{"formula": "monoclinic Au8MnCu3", "sg": "C2/m", "xc": "SevenNet-0 (machine-learned potential)", "volume of the conventional unit cell (Z = 2) [Å³]": 391.2}